tetragonal BiPt₅Mg (P4/mmm, #123) was studied in r²SCAN, where its magnitude of e²qQ/h at the Bi site equals 105 MHz and its highest Bi NQR frequency equals 17.5 MHz.
Within r²SCAN, orthorhombic AlPd₂La (Pnma, #62) is found to have a magnitude of e²qQ/h at the Pd site of 143 MHz, a highest Pd NQR frequency of 38.7 MHz, an electric field gradient V_zz at Al of 2.15 ×10²¹ V/m², a η_Q(Al) of 0.03, a magnitude of e²qQ/h at the Al site of 7.62 MHz and a highest Al NQR frequency of 2.29 MHz.
Within r²SCAN, monoclinic Mo₂Lu₂C₃ (C2/m, #12) is found to have a magnitude of e²qQ/h at the Mo site of 5.42 MHz and a highest Mo NQR frequency of 1.61 MHz.
Within r²SCAN, tetragonal Tc₂Zr₃Mg (P4/mmm, #123) is found to have a magnitude of e²qQ/h at the Tc site of 7.75 MHz and a highest Tc NQR frequency of 1.29 MHz.
Within r²SCAN, YFeNiSi2 (I-4m2) is found to have a magnitude of e²qQ/h at the Ni site of 1.17 MHz, a highest Ni NQR frequency of 0.623 MHz, an electric field gradient V_zz at Si of 2.54 ×10²¹ V/m² and a η_Q(Si) of 0.72.
CaTiPd6 (P4/mmm) was studied in r²SCAN, where its magnitude of e²qQ/h at the Ti site equals 1.86 MHz and its highest Ti NQR frequency equals 0.399 MHz.
Within r²SCAN, orthorhombic ScOF (Fddd, #70) is found to have a magnitude of e²qQ/h at the O site of 0.268 MHz, a highest O NQR frequency of 0.073 MHz, an electric field gradient V_zz at F of 5.60 ×10²¹ V/m² and a η_Q(F) of 0.13.
orthorhombic InPtMgCa (Amm2, #38) was studied in r²SCAN, where its magnitude of e²qQ/h at the In site equals 51.5 MHz and its highest In NQR frequency equals 8.18 MHz.
Within r2SCAN+rVV10, CeScSb (I4/mmm) is found to have a magnitude of e²qQ/h at the Sb site of 12.0 MHz and a highest Sb NQR frequency of 3.61 MHz.
Bi2MgMnO6 (R3) was studied in r2SCAN+U, where its magnitude of e²qQ/h at the Mn site equals 4.08 MHz and its highest Mn NQR frequency equals 1.22 MHz.
tetragonal CuNi₂Ta (I4/mmm, #139) was studied in r²SCAN, where its magnitude of e²qQ/h at the Ni site equals 16.4 MHz, its highest Ni NQR frequency equals 8.19 MHz, its electric field gradient V_zz at Cu equals 0.50 ×10²¹ V/m², its η_Q(Cu) equals 0.00, its magnitude of e²qQ/h at the Cu site equals 2.66 MHz and its highest Cu NQR frequency equals 1.33 MHz.
Within r2SCAN+rVV10, tetragonal SrSbSe₂F (P4/nmm, #129) is found to have a magnitude of e²qQ/h at the Sb site of 222 MHz, a highest Sb NQR frequency of 66.6 MHz, an electric field gradient V_zz at F of 0.56 ×10²¹ V/m² and a η_Q(F) of 0.00.